DFT results

According to DFT (PBEsol), perovskite lanthanum yttriate has a minimum optical phonon frequency ω_min at the Γ point (imaginary modes negative) of 61.69 cm-1, an average high-frequency dielectric constant of 4.654 and a polarization-averaged long-wavelength refractive index of 2.157.

According to DFT (r2SCAN), Sr2Pt4Al3 in #64 has an E_form of -1.00 eV per atom.

According to r2SCAN+rVV10, Tl3Ce2BiS6 in #12 has a Bi 6s orbital occupancy per atom of 1.9, an occupied Bi 6s band centre relative to the VBM of -11.14 eV, a Bi 6p orbital occupancy per atom of 2.1, a S 3p orbital occupancy per atom of 4.6 and an occupied S 3p band centre relative to the VBM of -3.22 eV.

At the r2SCAN+rVV10 level, U3Sb4 in I-43d shows an imaginary part of the interband dielectric function at 3 eV of 14 and an imaginary part of the interband dielectric function at 5 eV of 11.

According to r2SCAN with spin-orbit coupling, CdIn4As4Se in #160 has a signed inversion gap at the r2SCAN level (positive if normal, negative if inverted) of 0.06 eV.

According to DFT (r2SCAN), La5In in #65 has a width of the photon-energy range with hyperbolic dispersion of 0.00 eV and an average interband dielectric loss factor ε″ over the 800–2500 nm band of 59.

At the rev-vdW-DF2 level, manganese monoselenide in #164 (remark: not the ground state) shows a bulk modulus B0 of 33 GPa.

According to DFT (r2SCAN), DyNi3Al9 in R32 has a shear modulus μ of 86.6 GPa, an E of 207 GPa, a Poisson's ratio of 0.20, a ρ_calc of 4.68 g/cm³, a B of 114 GPa and an A^U of 0.02.